SevenNet-l3i5 (machine-learned potential) gives monoclinic MgAgS2O6 (space group C2/m, no. 12) a frequency of the highest optical mode at Γ in the computed cell of 1065 1/cm.
rVV10 predicts that triclinic Al4SeS3H4 (space group P1, no. 1) (remark: doubtful: the cell may not be fully relaxed) has a frequency of the highest optical mode at Γ in the computed cell of 4277 1/cm.
r²SCAN+D3(BJ) gives triclinic RbTaOIBr3 (space group P1, no. 1) a frequency of the highest optical mode at Γ in the computed cell of 563.5 1/cm and a ΔE_mix vs. C2 RbTaOBr4 and C2 RbTaOI4 of 7.126 meV atom⁻¹.
GFN1-xTB (tight binding) predicts that monoclinic In2Ga2NAs3 (space group Cm, no. 8) has a frequency of the highest optical mode at Γ in the computed cell of 430.6 1/cm.
DFT-r2SCAN gives triclinic ZnCdAs2P2 (space group P1, no. 1) a frequency of the highest optical mode at Γ in the computed cell of 378.1 1/cm and a ΔE_mix vs. I212121 CdAsP and I212121 ZnAsP of -3.574 meV atom⁻¹.
DFT-HSE06 gives monoclinic Ge2C3 (space group C2/m, no. 12) a frequency of the highest optical mode at Γ in the computed cell of 961.1 1/cm.
vdW-DF2 gives trigonal TiO2 (space group P-3m1, no. 164) a frequency of the highest optical mode at Γ in the computed cell of 596.8 1/cm.
DFT-r2SCAN gives orthorhombic YHfNO2 (space group I2_12_12_1, no. 24) (remark: doubtful: two programs disagree under PBEsol) a frequency of the highest optical mode at Γ in the computed cell of 853.3 1/cm.
LDA+U predicts that monoclinic Ba4CuAuO4Cl2 (space group C2/m, no. 12) has a frequency of the highest optical mode at Γ in the computed cell of 651.4 1/cm and a ΔE_mix vs. R-3m Ba2AuO2Cl and R-3m Ba2CuO2Cl of 0.306 meV atom⁻¹.
MACE-MPA-0 (machine-learned potential) gives KAgO2 (space group C2/c) a frequency of the highest optical mode at Γ in the computed cell of 527.0 1/cm.
PET-OMat-S (machine-learned potential) gives orthorhombic SrLaCuSTe2 (space group Cmcm, no. 63) a frequency of the highest optical mode at Γ in the computed cell of 267.2 1/cm.
SevenNet-0 (machine-learned potential) gives monoclinic Ba4PdP (space group P2/m, no. 10) a frequency of the highest optical mode at Γ in the computed cell of 190.0 1/cm.
rVV10 predicts that triclinic InGa3Bi4S4 (space group P1, no. 1) has a frequency of the highest optical mode at Γ in the computed cell of 273.7 1/cm and a ΔE_mix vs. C2/m InBiS and C2/m GaBiS of 1.322 meV atom⁻¹.
PET-OMat-S (machine-learned potential) gives tetragonal HfSc3Ta4Ga4 (space group I4mm, no. 107) a frequency of the highest optical mode at Γ in the computed cell of 226.5 1/cm and a ΔE_mix vs. P4/nmm ScTaGa and P4/nmm HfTaGa of 1.766 meV atom⁻¹.
rVV10 gives SnSiS2Te2 (space group P21) a frequency of the highest optical mode at Γ in the computed cell of 485.8 1/cm and a ΔE_mix vs. P21/c SiSTe and P21/c SnSTe of 2.491 meV atom⁻¹.
DFT-HSE06 predicts that orthorhombic Mg4SeTe3 (space group Pmn2_1, no. 31) has a frequency of the highest optical mode at Γ in the computed cell of 288.1 1/cm.